According to r2SCAN, LiSiBO<sub>4</sub> (space group I-4) has a theoretical minimum vertical gap between the valence and conduction bands of 7.90 eV.